DFT results

With r2SCAN+rVV10, we obtain for MnIr2Ga (space group P4/mmm) (remark: doubtful) an average vF of 2.948 10⁵ m/s.